Computed values

| crystal | symmetry | case | theory | remark | result |
|---|---|---|---|---|---|
| BaAu2SnSe4 | I222 | - | r2SCAN | signs depend on the cell's orientation | SHG tensor component d14 -23.8 pm/V |
| double perovskite Cs2KTbCl6 | - | (100) surface, terminated by a half-occupied layer of Cs over Cl, from the bulk band edges | HSE06 | 4f levels left out | surface electron affinity χ 0.5 eV |
| Li2TeF6 | P-31m | P-31m order with 33% unlike pairs | HSE06 | - | computed bandgap energy 3.4 eV |
| CaNiOTe | P2_1/m | - | r2SCAN | - | V/N 18 Å³ per atom |
| NaTl2TiCl6 | P-1 | - | r2SCAN+U+rVV10 | - | electron effective mass in a direction tilted 3 degrees from the a axis 3.1 mₑ; effective mass of electrons at an angle of 3° to the crystallographic b axis 8.4 mₑ |
| Ca24Mg7PtO32 | C2/m | - | PBE0 | - | ΔEf -2.8 eV per atom |
| Hf2Nb2Zn | I4/mmm | (110) surface, 7.0 Å thick film | optPBE-vdW | - | surface energy σ 1.9 J m-2 |
| Li3RhH6 | C2/m | - | HSE06+BSE | - | refractive index n at 589 nm with electron-hole interaction 2.384 |
| CuMnO2 | C2/m | T/K = 600 | r2SCAN+U | - | cubic-to-harmonic force ratio in percent at classical thermal displacements 26; percentage of the inverse lifetime of heat-carrying phonons due to four-phonon collisions 22; percentage of κ_lat carried by phonon coherences 2 |
| AlB2-type ZrB2 | - | shear strain of +2.25% between the [11-20] and [1-100] directions | LDA | - | average DOS within approximately ±0.2 eV of the Fermi level 0.102 states/eV per atom |
| NaCdIrH6 | F-43m | under 2.5 GPa | HSE06+BSE | - | first bright exciton energy EX 4.638 eV; refractive index n at 589 nm with electron-hole interaction 2.417 |
| V2GaS4 | I4_1/amd | - | PBEsol | - | aggregate shear-wave velocity VS 2.571 km s⁻¹; Debye temperature from elastic constants 332.6 K |